We ran DFT (PBEsol) on Zr3Ta5N6 (C2/m) and found that its unit-cell volume is 343.4 Å³, its number of formula units Z is 2 and its volume per atom is 12.26 Å³. We ran DFT (PBEsol) on trigonal MoRu₆Co₃ (P3m1, trigonal) and found that its unit-cell volume is 127.4 Å³ and its number of formula units Z is 1. We ran r2SCAN+rVV10 on tetragonal ordered Ba₀.₇₅Sr₀.₂₅Br₂ (I4/mmm, tetragonal) and found that its unit-cell volume (24 atoms) is 873.8 Å³ and its volume per atom is 36.41 Å³. When triclinic Ag₃PdAuSn (P1, triclinic) is calculated with DFT (r2SCAN), the unit-cell volume is 105.6 Å³ and the number of atoms in the cell is 6. When In4GaAlN6 (P3m1) is calculated with GFN1-xTB (tight binding), the unit-cell volume is 189.6 Å³ and the number of atoms in the cell is 12. When monoclinic Ba₂CaF₆ (P2₁/c, monoclinic) is calculated with r2SCAN+rVV10, the unit-cell volume is 289.8 Å³ and the number of atoms in the cell is 18. When orthorhombic Na₃Ca₂BiO₆ (Fddd, orthorhombic) is calculated with DFT (r2SCAN), the unit-cell volume is 1284 Å³ and the number of atoms in the cell is 96. When tetragonal MgSO₄ (I4̄, tetragonal) is calculated with DFT (PBEsol), the unit-cell volume (Z = 2) is 206.8 Å³. We ran DFT (r2SCAN) on tetragonal K₂PtCl₄ (P4/mmm, tetragonal) and found that its unit-cell volume is 203.1 Å³ and its number of formula units Z is 1. When tetragonal LiAgBeSiTe₄ (I4̄, tetragonal) is calculated with r2SCAN+rVV10, the unit-cell volume (16 atoms) is 435.0 Å³ and the volume per atom is 27.19 Å³. When monoclinic LiScZr₂O₆ (C2/m, monoclinic) is calculated with DFT (LDA), the unit-cell volume (40 atoms) is 547.8 Å³. We ran DFT (r2SCAN) on monoclinic Cu₅Au₄Zn (C2/m, monoclinic) and found that its unit-cell volume (20 atoms) is 283.6 Å³. We ran r2SCAN+rVV10 on 2H-WSeS and found that its unit-cell volume is 115.9 Å³ and its number of formula units Z is 2. When tetragonal Cr₅B₃ (I4/mcm, tetragonal) is calculated with DFT (r2SCAN), the unit-cell volume (32 atoms) is 288.6 Å³. When orthorhombic Ba₂Sc₂O₅ (Pbam, orthorhombic) is calculated with DFT (r2SCAN), the unit-cell volume is 281.5 Å³ and the number of atoms in the cell is 18. When triclinic SrMoF₆ (P1̄, triclinic) is calculated with r2SCAN+U, the unit-cell volume (Z = 1) is 104.9 Å³ and the volume per atom is 13.11 Å³. When cubic CoZnSb (F4̄3m, cubic) is calculated with MACE-MPA-0 (machine-learned potential), the unit-cell volume (12 atoms) is 205.4 Å³. When monoclinic Ca₂PtSi₂ (C2/m, monoclinic) is calculated with DFT (r2SCAN), the unit-cell volume (Z = 4) is 413.4 Å³. We ran r2SCAN+rVV10 on trigonal Y₂CF₂ (P3̄m1, trigonal) and found that its unit-cell volume is 72.85 Å³ and its number of atoms in the cell is 5. When orthorhombic Ca₂NiPtIn₄ (Amm2, orthorhombic) is calculated with DFT (r2SCAN), the unit-cell volume (Z = 2) is 352.4 Å³. We ran DFT (PBEsol) on orthorhombic Nb₆AgAu₃ (Amm2, orthorhombic) and found that its unit-cell volume (20 atoms) is 344.8 Å³ and its volume per atom is 17.24 Å³. We ran vdW-DF3-opt2 on orthorhombic ZnSiN₂ (Pna2₁, orthorhombic) and found that its unit-cell volume (16 atoms) is 166.1 Å³ and its volume per atom is 10.38 Å³. When AgInGa4Te4Se4 (P-42m) is calculated with r2SCAN+D4, the unit-cell volume (Z = 1) is 396.4 Å³. When rhombohedral CaSnO₃ (R3̄, rhombohedral) is calculated with rigid-ion Morse (force field), the unit-cell volume (hexagonal axes) is 401.2 Å³ and the number of formula units Z is 6. We ran HISS on monoclinic Mg₂CuAgAl₂ (C2/m, monoclinic) and found that its unit-cell volume (12 atoms) is 204.9 Å³ and its volume per atom is 17.08 Å³. We ran N12 on monoclinic Ba₂SrAl₂As₄ (C2/m, monoclinic) and found that its unit-cell volume is 489.1 Å³, its number of atoms in the cell is 18 and its volume per atom is 27.17 Å³. When orthorhombic CoNi₂B₃ (Cmcm, orthorhombic) is calculated with DFT (PBE), the unit-cell volume (24 atoms) is 191.6 Å³. We ran r2SCAN+U on Bi2ZnCoO6 (R3) and found that its unit-cell volume (hexagonal axes, Z = 3) is 356.4 Å³. When cubic LaFe₄P₁₂ (Im3̄, cubic) is calculated with MACE-MPA-0 (machine-learned potential), the unit-cell volume (Z = 2) is 479.1 Å³ and the volume per atom is 14.09 Å³. We ran WC on cubic fluorite SnO₂ and found that its unit-cell volume is 130.8 Å³, its number of atoms in the cell is 12 and its volume per atom is 10.90 Å³. When Ga2PAs (P-3m1) is calculated with GFN1-xTB (tight binding), the unit-cell volume is 308.7 Å³ and the number of formula units Z is 4. When orthorhombic Ni₆SnPb (Cmmm, orthorhombic) is calculated with TM, the unit-cell volume is 204.8 Å³ and the number of atoms in the cell is 16.